First-principles data

crystal & space group & system & functional & remark & result \\
\hline
Hg3TeO6 & No. 206 & - & r²SCAN & - & E_above_hull 0.0 meV/atom; E_coh 2.78 eV/atom; density 8.75 g cm⁻³; formation energy per atom including spin-orbit coupling -0.699 eV/atom \\
Ba3HfV2O9 (barium hafnium vanadium oxide) & No. 5 & - & HSE & - & calculated E_g^dir 2.60 eV; calculated band gap including spin-orbit coupling 2.57 eV \\
MoS2 & P-6m2 & - & r²SCAN + spin-orbit coupling & - & intrinsic Seebeck coefficient at 900 K -109 μV K⁻¹ \\
a-Al2O3-HfO2-SiO2 (27.9 mol% HfO2 and 17.1 mol% SiO2, balance Al2O3) & - & - & r²SCAN+rVV10 & a learned potential made the glass & density 4.473 g cm⁻³; modulus of elasticity 149.385 GPa; average cation coordination number 4.860; mean bond length ⟨d⟩ 1.861 Å; energy of formation ΔE_f -3.292 eV/atom \\
Ta2WSi2 & P4/mbm & - & PET-OMAD-S (machine-learned potential) & - & frequency of the lowest Γ-point optical mode (negative values denote imaginary frequencies) 84.20 cm^-1 \\
pentasulfur hexanitride (N6S5) & No. 15 & Li in an interstitial position & the study of a defect (r²SCAN+rVV10, against HSE06's band edges) & - & formation energy of the defect with the Fermi level at mid-gap, under growth conditions that favour it -0.15 eV; interstitial formation energy at mid-gap (elemental reference) -2.41 eV \\
Ti3N2O3 & No. 63 & - & HSE & - & formation enthalpy -2.51 eV/atom \\
TiAgAl & P63/mmc & - & SG4 & - & DOS within ~0.2 eV of E_F 0.939 states/eV per atom; Hill shear modulus 60.61 GPa; VRH-averaged elastic modulus E 156.0 GPa; second-order elastic constant C11 229.3 GPa; second-order elastic constant C12 89.57 GPa; second-order elastic constant C13 73.36 GPa \\
ordered La3PTe0.5Se1.5 & No. 12 & - & r²SCAN+rVV10 & - & unscreened Drude ħω_p 3.04 eV; lowest of the three principal unscreened plasma energies 2.61 eV; energy of the lowest plasmon mode 1.69 eV; above-plasmon transparency window width 0.00 eV; α_s (opaque sample) 55 %; luminous transmittance of a 10 nm thick film 78 % \\
NaLi2MnH6 (sodium lithium manganese hydride) & No. 146 & - & r²SCAN & - & E_above_hull 44 meV/atom; E_coh 2.38 eV/atom; density 1.80 g cm⁻³ \\
CdZnS2 & P-4m2 & - & evGW@r²SCAN & - & calculated max. energy gap near E_F 2.680 eV; calculated HOMO-LUMO energy gap ΔE_HL 2.680 eV \\
KGeIO6 & P312 & - & HSE & - & calculated VBM–CBM gap 4.64 eV \\